Simulation summary

formula  space group  functional  ε″ (interband, 0.5 eV)  ε″ (interband, 0.75 eV)  ε″ (interband, 1 eV)  ε″ (interband, 1.25 eV)  ε″ (interband, 1.5 eV)  ε″ (interband, 2 eV)
Ra4SbBr4  C2/m  r2SCAN+rVV10  2.5  2.3  1.8  2.2  1.3  0.98